According to r2SCAN+U, La4MgMo2O12 (P-1, triclinic) has a shear elastic modulus of 73 GPa and a Young's modulus (Y) of 186 GPa.

At the r2SCAN level, VBO4 (I-4, tetragonal) shows a shear elastic modulus of 24.5 GPa, a Young's modulus (Y) of 52.3 GPa, a Poisson's ratio (μ) of 0.07, a density of 2.48 g/cm3, a bulk modulus of 16.4 GPa and a universal elastic anisotropy (AU) of 2.4.

According to r2SCAN+U, Na2AgCu3O6 (C2/m) has a shear elastic modulus of 29 GPa and a Young's modulus (Y) of 75 GPa.

At the r2SCAN level, CaMgTi2O6 (R3, rhombohedral) shows a shear elastic modulus of 78.5 GPa, a Young's modulus (Y) of 202 GPa, a Poisson's ratio (μ) of 0.29, a density of 3.84 g/cm3, a bulk modulus of 155 GPa and a universal elastic anisotropy (AU) of 0.54.

According to r2SCAN+U, BaLa2Mn2O7 (I4/mmm, tetragonal) has a shear elastic modulus of 75.8 GPa, a Young's modulus (Y) of 195 GPa, a Poisson's ratio (μ) of 0.29, a density of 6.57 g/cm3, a bulk modulus of 154 GPa and a universal elastic anisotropy (AU) of 0.17.

According to r2SCAN, Pd2SeS (P-4m2, tetragonal) has a shear elastic modulus of 17.0 GPa, a Young's modulus (Y) of 48.3 GPa, a Poisson's ratio (μ) of 0.42, a density of 6.62 g/cm3, a bulk modulus of 91.1 GPa and a universal elastic anisotropy (AU) of 4.8.

According to r2SCAN, Sr12Ag6Al (Im-3, cubic) has a shear elastic modulus of 9.5 GPa, a Young's modulus (Y) of 24.7 GPa, a Poisson's ratio (μ) of 0.30, a density of 4.06 g/cm3, a bulk modulus of 20.4 GPa and a universal elastic anisotropy (AU) of 0.02.

At the r2SCAN level, Ti2Co2Ir2ZnAl (P-4m2, tetragonal) shows a shear elastic modulus of 85.1 GPa, a Young's modulus (Y) of 224 GPa, a Poisson's ratio (μ) of 0.32, a density of 10.7 g/cm3, a bulk modulus of 203 GPa and a universal elastic anisotropy (AU) of 1.3.

At the r2SCAN+rVV10 level, WSb2O6 (Fmm2) shows a shear elastic modulus of 48 GPa and a Young's modulus (Y) of 116 GPa.

According to r2SCAN, CaTiSb(PO4)3 (R3c, rhombohedral) has a shear elastic modulus of 32.5 GPa, a Young's modulus (Y) of 86.3 GPa, a Poisson's ratio (μ) of 0.33, a density of 3.35 g/cm3, a bulk modulus of 83.8 GPa and a universal elastic anisotropy (AU) of 1.1.

At the r2SCAN+rVV10 level, C18H20CuN6O8 (P-1, triclinic) shows a shear elastic modulus of 11.6 GPa, a Young's modulus (Y) of 30.4 GPa, a Poisson's ratio (μ) of 0.31, a density of 1.84 g/cm3, a bulk modulus of 16.7 GPa and a universal elastic anisotropy (AU) of 12.

According to r2SCAN, BaSrAu2P2 (P-3m1) has a shear elastic modulus of 39.9 GPa, a Young's modulus (Y) of 99.8 GPa, a Poisson's ratio (μ) of 0.25, a density of 7.71 g/cm3, a bulk modulus of 65.5 GPa and a universal elastic anisotropy (AU) of 0.27.

According to r2SCAN, MgSnF4 (P-1) has a shear elastic modulus of 32.8 GPa, a Young's modulus (Y) of 76.2 GPa, a Poisson's ratio (μ) of 0.16, a density of 4.54 g/cm3, a bulk modulus of 35.8 GPa and a universal elastic anisotropy (AU) of 0.70.

At the r2SCAN+rVV10 level, perovskite TmCoO3 shows a shear elastic modulus of 117 GPa and a Young's modulus (Y) of 301 GPa.

According to r2SCAN+rVV10, Pb4La2O7 (P-1, triclinic) has a shear elastic modulus of 17 GPa and a Young's modulus (Y) of 44 GPa.

At the r2SCAN level, Sr2PdHfO6 (P2_1/c, monoclinic) shows a shear elastic modulus of 85.9 GPa, a Young's modulus (Y) of 221 GPa, a Poisson's ratio (μ) of 0.29, a density of 7.20 g/cm3, a bulk modulus of 173 GPa and a universal elastic anisotropy (AU) of 0.22.

At the r2SCAN level, Hf3Ni2CuAl3 (P-62m, hexagonal) shows a shear elastic modulus of 49.7 GPa, a Young's modulus (Y) of 134 GPa, a Poisson's ratio (μ) of 0.35, a density of 9.39 g/cm3, a bulk modulus of 151 GPa and a universal elastic anisotropy (AU) of 24.

At the r2SCAN level, AgBiO3 (R-3) shows a shear elastic modulus of 11.3 GPa, a Young's modulus (Y) of 32.5 GPa, a Poisson's ratio (μ) of 0.44, a density of 8.23 g/cm3, a bulk modulus of 77.9 GPa and a universal elastic anisotropy (AU) of 28. When it is measured, the density is 8.18 g/cm³ (ilmenite-type, 296 K, from unit cell, neutron powder diffraction).

According to r2SCAN+rVV10, Sb2S (P2_1/m, monoclinic) has a shear elastic modulus of 12 GPa and a Young's modulus (Y) of 29 GPa.

At the r2SCAN level, Gd7O12 (R-3, rhombohedral) shows a shear elastic modulus of 30.8 GPa, a Young's modulus (Y) of 86.0 GPa, a Poisson's ratio (μ) of 0.40, a density of 7.70 g/cm3, a bulk modulus of 138 GPa and a universal elastic anisotropy (AU) of 4.3.

According to r2SCAN+rVV10, C2H7BaO8P (P2_1/c, monoclinic) has a shear elastic modulus of 16.7 GPa, a Young's modulus (Y) of 43.1 GPa, a Poisson's ratio (μ) of 0.29, a density of 2.81 g/cm3, a bulk modulus of 29.4 GPa and a universal elastic anisotropy (AU) of 1.7.

At the r2SCAN level, TiZn4 (Imma, orthorhombic) shows a shear elastic modulus of 49.2 GPa, a Young's modulus (Y) of 128 GPa, a Poisson's ratio (μ) of 0.30, a density of 7.05 g/cm3, a bulk modulus of 107 GPa and a universal elastic anisotropy (AU) of 0.60.

According to r2SCAN, Sr8Ca8Y7BeRu8O48 (P1, triclinic) has a shear elastic modulus of 69 GPa and a Young's modulus (Y) of 177 GPa.

At the r2SCAN+U level, Ca8NbMo15O32 (C2/m, monoclinic) shows a shear elastic modulus of 23 GPa and a Young's modulus (Y) of 66 GPa.

At the r2SCAN level, YZr3Al8 (R3m, rhombohedral) shows a shear elastic modulus of 93.4 GPa, a Young's modulus (Y) of 219 GPa, a Poisson's ratio (μ) of 0.17, a density of 4.40 g/cm3, a bulk modulus of 110 GPa and a universal elastic anisotropy (AU) of 0.02.

According to r2SCAN, AuTi4N3 (P63/mmc) has a shear elastic modulus of 115 GPa, a Young's modulus (Y) of 296 GPa, a Poisson's ratio (μ) of 0.29, a density of 7.85 g/cm3, a bulk modulus of 230 GPa and a universal elastic anisotropy (AU) of 0.20.

According to r2SCAN+U, hexagonal LuMnO3 (P6_3cm, hexagonal) has a shear elastic modulus of 80 GPa and a Young's modulus (Y) of 209 GPa.

At the r2SCAN level, Mn4GaSe8 (F-43m) shows a shear elastic modulus of 24.6 GPa, a Young's modulus (Y) of 63.6 GPa, a Poisson's ratio (μ) of 0.29, a density of 5.32 g/cm3, a bulk modulus of 51.1 GPa and a universal elastic anisotropy (AU) of 0.63.

According to r2SCAN, double perovskite La2MgTiO6 has a shear elastic modulus of 90.9 GPa and a Young's modulus (Y) of 229 GPa.

According to r2SCAN, Ag2Cr2SiS6 (C2/m) has a shear elastic modulus of 18.7 GPa, a Young's modulus (Y) of 49.5 GPa, a Poisson's ratio (μ) of 0.32, a density of 4.09 g/cm3, a bulk modulus of 27.5 GPa and a universal elastic anisotropy (AU) of 54.

At the r2SCAN level, Zr4As3P (P-3m1) shows a shear elastic modulus of 76.3 GPa, a Young's modulus (Y) of 192 GPa, a Poisson's ratio (μ) of 0.26, a density of 6.45 g/cm3, a bulk modulus of 130 GPa and a universal elastic anisotropy (AU) of 0.69.

According to r2SCAN, CaScHf3N5 (C2/m, monoclinic) has a shear elastic modulus of 169 GPa and a Young's modulus (Y) of 404 GPa.